WCoPt$_6$ (C2/m) by DFT (r2SCAN) -> conventional cell volume (Z = 2) 238.1 Å³
Cs3RbIr2Cl2Br10 (Pmm2) by DFT-PBEsol -> unit cell volume 564.1 Å³, number of atoms in the cell 18
AgInS$_2$ (Pmn2$_1$) by DFT (r2SCAN) -> conventional cell volume 199.7 Å³, number of formula units Z 2
ZnLaSn (P4/nmm) by optB86b-vdW -> cell volume V (6 atoms) 154.7 Å³
MnSbSe$_2$Cl (C2/m) by r²SCAN+rVV10 -> unit cell volume (20 atoms) 491.0 Å³
EuCuGa$_3$ (I4mm) by DFT-PBEsol (remark: not the ground state) -> volume of the conventional unit cell (10 atoms) 181.9 Å³
V$_2$OTeI$_2$ (P4mm) by rev-vdW-DF2 -> unit-cell volume (Z = 1) 135.0 Å³, volume per atom 22.50 Å³
Au$_3$AsTe$_4$ (I-42m) by r²SCAN+D4 -> unit cell volume 484.5 Å³, number of atoms in the cell 16, volume per atom 30.28 Å³